Simulation summary

formula  symmetry  theory  magnetic moment per formula unit [μB]
GeSiO$_4$  Cmmm  r²SCAN  0.00